Simulation summary

With r²SCAN+U, we obtain for delafossite silver ferrite [R-3m] a formation energy of -1.17 eV/atom.